Calculated properties

With DFT (r2SCAN), we obtain for Dy5Si2B8(001) surface (space group P4/mbm) (remark: on the Dy side of (001), nearest to Dy) a CH4 dissociated-state energy with the fragments next to each other (r2SCAN meta-GGA) of -1.54 eV.